DFT results

Within DFT-r2SCAN, orthorhombic ZnBeSe2 (Pmn21) is found to have a C44 of 34.7 GPa, a C55 of 31.7 GPa and a C66 of 40.3 GPa. Within r²SCAN+U, monoclinic Ti3V2O9 (C2/c) is found to have a C11 of 378 GPa, a C12 of 150 GPa, a C13 of 142 GPa, a C22 of 378 GPa, a C23 of 150 GPa and a C33 of 338 GPa. Within DFT-r2SCAN, orthorhombic SrPt (Cmcm) is found to have a C44 of 33.1 GPa, a C55 of 29.1 GPa and a C66 of 25.9 GPa. Within DFT-r2SCAN, orthorhombic Ca2MnAlSe5 (Cmc21) is found to have a C44 of 17.7 GPa, a C55 of 28.2 GPa and a C66 of 24.3 GPa. triclinic Cs6U5O12(AsO4)4 (P-1) was studied in DFT-r2SCAN, where its C11 equals 39.6 GPa, its C12 equals 11.1 GPa, its C13 equals 18.8 GPa, its C22 equals 90.8 GPa, its C23 equals 46.3 GPa and its C33 equals 90.7 GPa. Mg4GeS6 (Cc) was studied in DFT-r2SCAN, where its C46 equals -0.1 GPa. Within DFT-r2SCAN, SrNi2Al9 (P6/mmm) is found to have a C11 of 160 GPa, a C12 of 69.2 GPa, a C13 of 40.9 GPa, a C33 of 171 GPa and a C44 of 59.7 GPa. Within DFT-r2SCAN, monoclinic AgIn8Bi2 (C2/m) is found to have a C11 of 53.2 GPa, a C12 of 25.0 GPa, a C13 of 36.7 GPa, a C22 of 46.5 GPa, a C23 of 31.9 GPa and a C33 of 40.9 GPa.